{"compound": "Mg3Zr5", "space_group": "Pmm2", "method": "r²SCAN", "number of interstitial electrons per formula unit": 0.10}
{"compound": "Sr₆SbSe₄", "space_group": "Cmcm", "method": "r2SCAN+rVV10", "number of interstitial electrons per formula unit": 0.32}
{"compound": "CaSr₇Ba₅", "space_group": "C2/m", "method": "r²SCAN", "number of interstitial electrons per formula unit": 0.08}
{"compound": "Ba8BiP4", "space_group": "F-43m", "method": "r2SCAN+rVV10", "number of interstitial electrons per formula unit": 0.37}
{"compound": "Sr₂Sb", "space_group": "I4/mmm", "method": "r2SCAN+rVV10", "number of interstitial electrons per formula unit": 0.31}
{"compound": "Sc8C2N3", "space_group": "C2/m", "method": "r²SCAN", "number of interstitial electrons per formula unit": 1.94}
{"compound": "PdZrSc", "space_group": "P4mm", "method": "r²SCAN", "number of interstitial electrons per formula unit": 0.09}